DFT results

compound; space group; functional; remark; bulk over shear modulus; longitudinal sound speed [km/s]; transverse sound speed [km/s]; mean sound speed [km/s]; Debye temperature [K]; minimum lattice thermal conductivity [W/(m K)]
Sr3Ca5Mn3Fe5O24; P1, no. 1; r2SCAN+U; metallic, and in good metals electrons carry most of the heat; 1.99; 7.60; 4.17; 4.65; 625; 1.8
Hf2ZrAlN; Cmcm; DFT-r2SCAN; metallic, and in good metals electrons carry most of the heat; 1.50; 5.57; 3.31; 3.66; 425; 1.0
Zn3P2S8; P-4n2, no. 118; DFT-r2SCAN; -; 1.82; 4.80; 2.70; 3.00; 322; 0.73
BaHfF6; R-3m, no. 166; DFT-r2SCAN; -; 2.28; 3.92; 2.06; 2.30; 276; 0.72